At the r2SCAN meta-GGA level, RuCuSn4 [I4/mcm] shows an absorption of a small sphere in water (400 to 700 nm) of 8.5 μm²/μm³ and an absorption of a small sphere in water (700 to 1350 nm) of 4.0 μm²/μm³.

At the r2SCAN meta-GGA level, Hf4PdZn [Cmmm, #65] shows an absorption of a small sphere in water (400 to 700 nm) of 12 μm²/μm³ and an absorption of a small sphere in water (700 to 1350 nm) of 5.1 μm²/μm³.

At the r2SCAN meta-GGA level, Sr4Ag2Au5 [P2/m, #10] shows an absorption of a small sphere in water (400 to 700 nm) of 26 μm²/μm³ and an absorption of a small sphere in water (700 to 1350 nm) of 11 μm²/μm³.

At the r2SCAN meta-GGA level, YWN2 [Pnma, #62] shows an absorption of a small sphere in water (400 to 700 nm) of 8.0 μm²/μm³ and an absorption of a small sphere in water (700 to 1350 nm) of 4.6 μm²/μm³.

According to r2SCAN meta-GGA, Ti2Ni2Rh [P4/mbm] has an absorption of a small sphere in water (400 to 700 nm) of 9.1 μm²/μm³ and an absorption of a small sphere in water (700 to 1350 nm) of 4.3 μm²/μm³.

According to r2SCAN meta-GGA, La2Ni6AlSi [C2/m, #12] has an absorption of a small sphere in water (400 to 700 nm) of 19 μm²/μm³ and an absorption of a small sphere in water (700 to 1350 nm) of 4.3 μm²/μm³.

At the r2SCAN+rVV10 level, La3RuI3 [P21/m, #11] shows an absorption of a small sphere in water (400 to 700 nm) of 10 μm²/μm³ and an absorption of a small sphere in water (700 to 1350 nm) of 8.1 μm²/μm³.

According to r2SCAN meta-GGA, ScMn2B4 [Immm, #71] has an absorption of a small sphere in water (400 to 700 nm) of 14 μm²/μm³ and an absorption of a small sphere in water (700 to 1350 nm) of 4.7 μm²/μm³.